{"compound": "YPtSn", "space_group": "P-62m", "method": "DFT-r2SCAN", "cell volume V [Å³]": 194.8, "number of formula units Z": 3, "volume per atom [Å³]": 21.65}